DFT results

According to DD-RSH-CAM, F(O) in α-zinc metaphosphate (C2/c, no. 15) (8f site at (0.15, 0.26, 0.19)) has an E(+1/-1) - E_VBM of 6.96 eV and an E_CBM - E(+1/-1) of 2.81 eV. At the HSE06 level, Nb(Ti) in Ba₃O₇Ti₂ (Fmm2, no. 42) (remark: further charges may be stable) shows an E(+1/0) - E_VBM of 3.52 eV and an E_CBM - E(+1/0) of 0.35 eV. According to HSE06, Al(Ti) in ordered Zr₀.₇₅Ti₀.₂₅O₂ (I4̄2m, no. 121) has an E(+1/-1) - E_VBM of 1.09 eV and an E_CBM - E(+1/-1) of 4.04 eV. At the r2SCAN with HSE06 band edges level, N on O's site in LuBiO3 (Pnma) (site 8d at 0.18 0.56 0.67) (remark: further charges may be stable) shows an E(+3/+1) - E_VBM of 0.63 eV, an E_CBM - E(+3/+1) of 3.33 eV, an E(+1/0) - E_VBM of 0.67 eV, an E_CBM - E(+1/0) of 3.29 eV, an E(0/-1) - E_VBM of 0.82 eV and an E_CBM - E(0/-1) of 3.14 eV. According to r2SCAN with HSE06 band edges, F(S) in Bi₄Cu₄S₉ (Pnma, no. 62) (4c position, (x, y, z) = (0.03, 0.25, 0.88)) has an E(+1/-1) - E_VBM of 1.10 eV and an E_CBM - E(+1/-1) of 0.45 eV. According to r2SCAN+rVV10 with HSE06 band edges, Gd(Ni) in O1-nickel(IV) oxide (remark: 4f levels left out) has an E(+2/+1) - E_VBM of 1.19 eV, an E_CBM - E(+2/+1) of 1.29 eV, an E(+1/0) - E_VBM of 1.64 eV, an E_CBM - E(+1/0) of 0.84 eV, an E(0/-1) - E_VBM of 1.67 eV and an E_CBM - E(0/-1) of 0.82 eV. At the r2SCAN+rVV10 with HSE06 band edges level, Zr(Pr) in Cl₄ErH₂Pr (P6̄m2, no. 187) (remark: 4f levels left out) shows an E(+1/0) - E_VBM of 3.60 eV and an E_CBM - E(+1/0) of 1.40 eV. According to DD-RSH-CAM, Rh(Hf) in ferroelectric orthorhombic hafnium dioxide (remark: further charges may be stable) has an E(+3/+1) - E_VBM of 1.15 eV, an E_CBM - E(+3/+1) of 6.03 eV, an E(+1/0) - E_VBM of 1.68 eV, an E_CBM - E(+1/0) of 5.51 eV, an E(0/-1) - E_VBM of 2.23 eV and an E_CBM - E(0/-1) of 4.96 eV. At the r2SCAN with HSE06 band edges level, interstitial S in HgZnS2 (P-4m2) shows an E(+1/0) - E_VBM of 0.70 eV and an E_CBM - E(+1/0) of 0.84 eV. At the r2SCAN with HSE06 band edges level, Mg(Al) in chalcopyrite Ga₀.₅Al₀.₅P shows an E(0/-1) - E_VBM of 0.08 eV and an E_CBM - E(0/-1) of 2.20 eV. According to r2SCAN with HSE06 band edges, Tb(Sm) in CN₂O₂Sm₂ (P3̄m1, no. 164) (remark: 4f levels left out) has an E(0/-1) - E_VBM of 4.82 eV, an E_CBM - E(0/-1) of 0.22 eV, an E(-1/-2) - E_VBM of 5.04 eV and an E_CBM - E(-1/-2) of 0.01 eV. At the r2SCAN with HSE06 band edges level, Tb on Sn's site in Tb3CuSnS7 (P63) (remark: further charges may be stable; 4f levels left out) shows an E(0/-1) - E_VBM of 0.40 eV and an E_CBM - E(0/-1) of 2.17 eV.